Calculated properties

GeTe2O6 in P21/c
functional: r2SCAN
electron effective mass in a direction tilted 2 degrees from the c axis: 0.78 m_e
effective electron mass at 2° to the a* axis: 2.8 m_e
me* along b: 6.1 m_e

Pb2MgBr6 in C2/m
functional: r2SCAN+rVV10
me* along b: 0.38 m_e
electron effective mass in a direction tilted 11 degrees from the c axis: 0.71 m_e
effective electron mass at 11° to the a* axis: 1.4 m_e

Fe2CdBr8 in C2/m
functional: r2SCAN+U+rVV10
me* along b: 13 m_e
me*[001]: 18 m_e

Cu2TlO2 in Imma
functional: r2SCAN
me* along b: 1.5 m_e
electron effective mass along [100]: 1.6 m_e
me*[001]: 4.2 m_e

MgMnO5P in Cc
functional: r2SCAN+U
me* (9° from c*): 1.5 m_e
electron mass 9° off the a-axis: 2.0 m_e

C26H34I2N6Ni in P-1
functional: r2SCAN+rVV10
electron mass 7° off the a-axis: 3.9 m_e
electron effective mass me* at 15° to [1−1−1]: 24 m_e
electron effective mass me* at 19° to [1−11]: 37 m_e

EuHgSnS4 in Ama2
functional: r2SCAN+rVV10
me*[001]: 0.26 m_e
electron effective mass along [100]: 0.74 m_e
me* along b: 1.2 m_e

PbCd2Rb4Ge in Amm2
functional: r2SCAN
electron effective mass along [100]: 0.35 m_e
me* along b: 0.53 m_e
me*[001]: 1.1 m_e